According to r²SCAN, CaCu6As4 (I4/mmm) has a nearest neighbours (Cu–As) of 2.43 Å and a nearest neighbours (Ca–As) of 3.15 Å.
At the r²SCAN+U level, Li2UMoO6 (P1) shows a nearest neighbours (Li–O) of 1.97 Å, a nearest neighbours (Mo–O) of 1.99 Å and a nearest neighbours (U–O) of 2.03 Å.